Calculated properties

crystal; space group; method; result
nickel monoaluminide (NiAl); Pmmn, #59; DFT (PBEsol); "cell volume 48.58 Å³; number of atoms in the cell 4"
BaReO3N; Pnma, #62; HSE06 hybrid DFT; "unit cell volume 420.0 Å³; number of formula units Z 4; volume per atom 17.50 Å³"
ZrRu4Al3; P4/mmm, #123; DFT-LDA; cell volume (Z = 1) 111.3 Å³
InHf4S8; P-3m1, #164; r2SCAN meta-GGA; "unit cell volume (13 atoms) 357.1 Å³; volume per atom 27.47 Å³"
InGa2AlAs4; Cm, #8; DFT-LDA; "unit cell volume 376.3 Å³; number of formula units Z 2"
(NH4)2MoF6; P-3m1; r2SCAN+U+rVV10; conventional cell volume (17 atoms) 142.5 Å³
bismuth tantalate (BiTaO4); Cmc21, #36; r2SCANh; "unit cell volume 330.7 Å³; number of formula units Z 4"
Mg3Ca; Pm-3m; HSEsol; unit cell volume (Z = 1) 107.6 Å³
Fr2AgBr6; Fm-3m, #225; r2SCAN meta-GGA; volume of the unit cell (36 atoms) 1265 Å³
WSi2O7; P21, #4; r2SCAN+rVV10; "conventional cell volume 1027 Å³; number of formula units Z 8"
Zr3B2; P4/mbm, #127; r2SCAN meta-GGA; volume of the unit cell (10 atoms) 152.2 Å³
Sr2Mg3O5; Immm, #71; PET-OMat-S (machine-learned potential); "conventional cell volume 266.1 Å³; number of formula units Z 2"